DFT results

Within GGA-PBEsol, monoclinic Hf4Mn2FeCo5 intermetallic (space group #12) (remark: another spin order may be lower) is found to have a net magnetic moment of 5.72 μB/formula unit.
Within HSEsol, Sc2ZrTiCu8 (space group I4/mmm) (remark: another spin order may be lower) is found to have a net magnetic moment of 1.10 μB/formula unit.